1. Cs4TeHI [I4mm, no. 107]: DFT-PBEsol volume of the conventional unit cell 632.1 Å³, number of atoms in the cell 14
2. V4WIr5 [P4/mmm, no. 123]: DFT-r2SCAN volume of the conventional unit cell (Z = 1) 138.9 Å³
3. BaAuGe2 [R-3m, no. 166]: DFT-PBEsol volume of the conventional unit cell (hexagonal axes, 12 atoms) 288.0 Å³, volume per atom 24.00 Å³
4. Cu7Co [I4/mmm, no. 139]: DFT-PBEsol volume of the conventional unit cell (16 atoms) 180.5 Å³, volume per atom 11.28 Å³
5. HgMoF6 [P63/mmc, no. 194]: DFT-PBEsol volume of the conventional unit cell (16 atoms) 315.2 Å³
6. AgBSi [P63/mmc, no. 194]: optB86b-vdW volume of the conventional unit cell (Z = 2) 84.84 Å³
7. Fe2Pt8Cu [C2/m]: DFT-r2SCAN volume of the conventional unit cell (22 atoms) 320.8 Å³
8. MgErIr4 [F-43m, no. 216]: MACE-MPA-0 (machine-learned potential) volume of the conventional unit cell 411.0 Å³, number of atoms in the cell 24
9. Ga2SbS2 [P-3, no. 147]: r²SCAN+D4 volume of the conventional unit cell 1483 Å³, number of formula units Z 12
10. BaPdBiO6 [P312, no. 149]: MACE-MPA-0 (machine-learned potential) volume of the conventional unit cell 153.6 Å³, number of atoms in the cell 9
11. Mg3IrAu2 [P4/mmm, no. 123]: BEEF-vdW volume of the conventional unit cell (Z = 1) 104.3 Å³
12. C18H10Cl2O2Te2 [P-1]: r²SCAN+rVV10 volume of the conventional unit cell 404.0 Å³, number of formula units Z 1
13. GeSi5C6 [P31m, no. 157]: WC volume of the conventional unit cell (Z = 1) 127.9 Å³
14. Au [Fm-3m, no. 225]: DFT-PBE volume of the conventional unit cell (4 atoms) 71.84 Å³
15. SrGaGe [P3m1, no. 156]: DFT-PBEsol volume of the conventional unit cell (Z = 1) 72.75 Å³
16. PtAl3 [Pm-3m]: TPSS volume of the conventional unit cell 60.08 Å³, number of atoms in the cell 4, volume per atom 15.02 Å³